## AgCu2PS4 (Pmn21), Au substituting for P, 1 in 4
PBEsol results
substitutional energy: 2.63 eV